First-principles data

crystal, symmetry, method, minimum optical phonon frequency ω_min at the Γ point (imaginary modes negative) [cm^-1]
ordered Zr0.5Ti0.5NiGe2, No. 99, MACE-MPA-0 (machine-learned potential), 87.03